Simulation summary

crystal & symmetry & case & functional & remark & result \\
\hline
Sn$_{4}$AlMg$_{3}$Ba$_{2}$ & P-4m2, #115 & - & DFT (r2SCAN) & - & EFG tensor eigenvalue V$_{zz}$ for Ba 1.84 ×10²¹ V/m²; asymmetry parameter η of the Ba EFG tensor 0.72; Ba quadrupolar coupling magnitude 10.5 MHz; position of the highest-frequency peak in the barium NQR spectrum 5.68 MHz; EFG tensor eigenvalue V$_{zz}$ for Al -0.70 ×10²¹ V/m²; asymmetry parameter η of the Al EFG tensor 0.00 \\
Rb2ZnSbH & P21/m & - & r2SCAN+rVV10 & - & b-axis hole mass m$_{h}$,b 0.41 m_e; hole effective mass along the c axis 3.7 m_e; effective hole mass m$_{h}$ along the reciprocal axis a* 26 m_e \\
Rh$_{4}$Sr$_{3}$Ge$_{4}$ & Immm, #71 & - & DFT (r2SCAN) & - & interband part of Im ε(ω) at a photon energy of 0.5 eV 60; interband part of Im ε(ω) at a photon energy of 0.75 eV 42; interband part of Im ε(ω) at a photon energy of 1 eV 30; interband part of Im ε(ω) at a photon energy of 1.25 eV 22; interband part of Im ε(ω) at a photon energy of 1.5 eV 21; interband part of Im ε(ω) at a photon energy of 2 eV 15 \\
Ag$_{3}$Pt & R-3m, #166 & (11-20) facet, film 5.6 angstroms in thickness & hybrid DFT (HSE06) & doubtful: it includes the strain energy of another functional's geometry & surface energy 1.20 J m⁻² \\
Zr6CoAs2 & P-62m & - & DFT (r2SCAN) & - & crystallographic density D$_{x}$ 7.21 g cm⁻³; energy above the lowest-energy combination of other phases 11 meV atom⁻¹; cohesive energy 5.74 eV per atom; D(E$_{F}$) 0.78 per eV per atom \\
SrFe4V2O12 & R-3 & - & r2SCAN+U & - & ΔH$_{f}$ -2.08 eV per atom \\
Mo4Au3O12 & Im-3 & on the lattice of Mo4Cu3O12 & PBEsol+DMFT & - & largest local d moment surviving at long times in the paramagnet 0.175 μB; maximum instantaneous local moment of a d shell 1.646 μB; quasiparticle mass enhancement 1/Z 1.181 \\
PtMnO$_{4}$ & I4$_{1}$md, #109 & - & r2SCAN+U & - & VB1–VB2 splitting in the spin channel of the VBM 0.08 eV \\
Nb$_{3}$ZrN$_{4}$ & Pm-3m, #221 & - & DFT-PBEsol & - & density of states within about 0.2 eV of the Fermi energy 0.466 states/eV per atom \\
RuBi$_{2}$O$_{5}$ & P2$_{1}$/c, #14 & - & DFT (r2SCAN) & - & bulk modulus divided by modulus of rigidity 2.35; longitudinal speed of sound 3.72 km/s; transverse speed of sound 1.94 km/s; average acoustic velocity 2.17 km/s; characteristic Debye temperature Θ 263 K; κ$_{ph}$,min 0.70 W/m-K \\
RhNa$_{2}$SbSe$_{4}$ & P2$_{1}$/m, #11 & superlattice with a 2 + 2 repeat & DFT-PBEsol & - & ΔH$_{f}$ -0.63 eV per atom \\
FeLi$_{2}$Br$_{4}$ & Cmmm, #65 & - & r2SCAN+U & - & EFG tensor eigenvalue V$_{zz}$ for Li -0.024 ×10²¹ V/m²; asymmetry parameter η of the Li EFG tensor 0.25; Li quadrupolar coupling magnitude 0.023 MHz; position of the highest-frequency peak in the lithium NQR spectrum 0.012 MHz; EFG tensor eigenvalue V$_{zz}$ for Fe 19.2 ×10²¹ V/m²; asymmetry parameter η of the Fe EFG tensor 0.02 \\
AlCdSiAs$_{3}$ & P2$_{1}$, #4 & (101) facet & DFT (r2SCAN) & - & surface energy 0.56 J m⁻² \\
palladium pyrophosphate & C2/c, #15 & evaluated at temperature T = 600 K & DFT (r2SCAN) & - & κ$_{L}$ ∥ a (within one 100 nm grain) 3.0 W/m-K; lattice thermal conductivity κ$_{L}$ of an individual 100 nm crystallite along the b axis 1.9 W/m-K; κ$_{L}$ ∥ c (within one 100 nm grain) 2.2 W/m-K \\
strontium bromate & Cc, #9 & - & DFT (r2SCAN) & - & DOS effective mass m$_{d}$* of the conduction band 8.4 m_e; conduction-band effective DOS at 300 K 6.1e+20 cm^-3; energy distance from the lowest conduction band to the next 0.01 eV; hole effective mass m$_{h}$* 8.1 m_e; density-of-states mass m$_{d}$* for holes 8.9 m_e; VB effective density of states at 300 K 6.7e+20 cm^-3 \\
Ti3Co2Ni & P4/mmm & - & DFT (r2SCAN) & - & ΔH$_{f}$ -0.38 eV per atom \\
Ca4Po3S & Pm-3m & - & DFT (r2SCAN) & - & crystallographic density D$_{x}$ 5.278 g cm⁻³; average nearest-neighbor distance 3.182 Å; length of lattice vector a 6.364 Å; average nearest-neighbor distance at the 6-coordinate Ca site 3.182 Å \\
TaVSn2 & I4mm & - & AM05 & - & ΔH$_{f}$ 0.00 eV per atom \\
cubic YP(100)/hexagonal BaAgP(10-10) stack & - & - & r2SCAN+rVV10 & - & minimum distance across the interface d$_{min}$ 2.38 Å; interfacial dipole energy 0.33 eV \\
Hf$_{3}$Sb & Pm-3m, #221 & - & rSCAN & - & density of states within about 0.2 eV of the Fermi energy 0.977 states/eV per atom; mean carrier speed at the Fermi energy 3.389 10⁵ m/s \\
TaHf$_{2}$YO$_{8}$ & I-4m2, #119 & - & DFT (r2SCAN) & - & cell volume per atom 13.5 Å3/atom \\
MnFrF$_{4}$ & P4/n, #85 & - & r2SCAN+U & - & E above hull 0.0 meV atom⁻¹; crystallographic density D$_{x}$ 5.63 g cm⁻³; E$_{form}$ (SOC) -2.945 eV per atom \\
Pt2As & C2/m & - & DFT (r2SCAN) & - & calculated E$_{g}$^SOC 0.00 eV \\
Tl2SrTe2 & R-3m & - & r2SCAN shifted to the HSE06 gap + spin-orbit coupling & - & calculated blueshift of the absorption onset from the bandgap 0.25 eV; photon energy at which the direct absorption coefficient reaches 10 μm⁻¹ 2.27 eV; direct-transition absorption coefficient α(589 nm) 6.6 per μm; limiting efficiency of a 0.5-micrometre-thick solar cell based on the direct absorption spectrum 25.4 % \\
Al$_{2}$IrNiCo$_{2}$Fe$_{2}$ & P-4m2, #115 & - & DFT (r2SCAN) & - & absorption cross section per particle volume (C$_{abs}$/V) for a small sphere immersed in water, 400 to 700 nm 12 μm²/μm³; absorption cross section per particle volume (C$_{abs}$/V) for a small sphere immersed in water, 700 to 1350 nm 7.5 μm²/μm³ \\
CeOs4P12 & Im-3 & - & DFT (r2SCAN) & - & bulk modulus divided by modulus of rigidity 1.43; longitudinal speed of sound 6.75 km/s; transverse speed of sound 4.05 km/s; average acoustic velocity 4.48 km/s; characteristic Debye temperature Θ 535 K; κ$_{ph}$,min 1.3 W/m-K \\
Ni$_{2}$Co & C2/m, #12 & - & DFT (r2SCAN) & - & average QTAIM charge of Co 0.12 e; average QTAIM charge of Ni -0.06 e \\
cubic C(100)/tetragonal Cu$_{2}$ZnSnSe$_{4}$(100) stack & - & - & r2SCAN+rVV10 & - & minimum distance across the interface d$_{min}$ 1.93 Å \\
Hf7Co2Sn2 & Imm2 & - & DFT (r2SCAN) & - & absorption cross section per particle volume (C$_{abs}$/V) for a small sphere immersed in water, 400 to 700 nm 14 μm²/μm³; absorption cross section per particle volume (C$_{abs}$/V) for a small sphere immersed in water, 700 to 1350 nm 4.9 μm²/μm³ \\
BaMg2As2O8 & R-3 & neutral Ba vacancy, 52-atom cell & hybrid DFT (HSE06) & - & calculated widest gap in the density of states around E$_{F}$ 4.997 eV; calculated energy separation between the highest filled and lowest empty states 0.000 eV; net magnetic moment of the simulation cell (spin only) 2 μB; largest local spin magnetic moment μ$_{spin}$ 0.238 μB \\
RuCa$_{3}$O$_{6}$ & P2$_{1}$/c, #14 & - & DFT (r2SCAN) & - & elastic tensor component C$_{46}$ 8.2 GPa \\
ordered Sn$_{0.25}$Ge$_{0.75}$ & R3m, #160 & - & DFT-PBEsol & - & cell volume per atom 25.7 Å3/atom \\